Computed values

Rb3KCdCl6 in R-3c by HSE06 => computed band gap 5.5 eV
VPtSe3Te in Cm, +1% biaxial strain in the (100) plane by HSE06+D3(BJ) => computed band gap 0.0 eV
Y7PdBr12 in R-3 by HSE06 => computed band gap 0.5 eV
LiCN (lithium cyanide) in Cc, at 0.5 GPa by DD-r²SCANH => computed band gap 9.5 eV